DFT results

Formula & Space group & Functional & Cell volume [Å³] & Number of atoms in the cell \\
\hline
orthorhombic Pd3PtSi2Ge2 & Cmc2_1, no. 36 & PET-OMat-S (machine-learned potential) & 509.5 & 32 \\